Q: What does GGA-PBEsol give for Ir3Pt in #123?
A: The unit cell volume is 57.20 Å³, the number of atoms in the cell is 4 and the volume per atom is 14.30 Å³.

Q: What does HSEsol give for beta-diboron trioxide?
A: The unit cell volume (Z = 4) is 146.2 Å³.

Q: What does r²SCAN give for ordered Sr0.95Ca0.05 in #123?
A: The unit cell volume is 1128 Å³ and the number of atoms in the cell is 20.

Task: estimate the PBE+D3(BJ) result for 1T'-molybdenum(IV) telluride.
Answer: unit cell volume 290.9 Å³, number of formula units Z 4 and volume per atom 24.24 Å³

Task: estimate the SevenNet-0 (machine-learned potential) result for TlFeBr4 in Pnna (remark: not the ground state).
Answer: unit cell volume (Z = 4) 901.6 Å³ and volume per atom 37.57 Å³

Task: estimate the rigid-ion Morse (force field) result for baria in #216.
Answer: unit cell volume 228.8 Å³ and number of atoms in the cell 8

Task: estimate the GGA-PBEsol result for ZrAu4 in #139 (remark: doubtful: a reported test of magnetic order or of stability may not show what is said of it).
Answer: unit cell volume 179.1 Å³ and number of formula units Z 2

Q: What does GGA-PBEsol give for KTiPSe5 in #12?
A: The unit cell volume is 870.3 Å³ and the number of atoms in the cell is 32.

Q: What does r²SCAN give for Y5C3P in Pbam?
A: The unit cell volume is 697.7 Å³ and the number of formula units Z is 4.

Task: estimate the GGA-PBEsol result for BaSr3Pd in #221.
Answer: unit cell volume 220.1 Å³, number of formula units Z 1 and volume per atom 44.02 Å³

Task: estimate the vdW-DF result for pseudocubic Si3P4 in P-43m.
Answer: unit cell volume 139.8 Å³ and number of formula units Z 1

Task: estimate the PW91 result for ZrHfGeSiO8 in #47.
Answer: unit cell volume 133.4 Å³ and number of formula units Z 1

Q: What does vdW-DF-cx give for Sn2C in #119?
A: The unit cell volume is 268.1 Å³ and the number of atoms in the cell is 12.

Q: What does r²SCAN give for GdAgOSe in #129?
A: The unit cell volume (Z = 2) is 149.0 Å³.

Q: What does r²SCAN give for YNi2Mg3 in #191?
A: The unit cell volume is 111.0 Å³, the number of atoms in the cell is 6 and the volume per atom is 18.50 Å³.

Q: What does r²SCAN give for Ni3Ge4 in #12?
A: The unit cell volume (Z = 2) is 196.6 Å³ and the volume per atom is 14.04 Å³.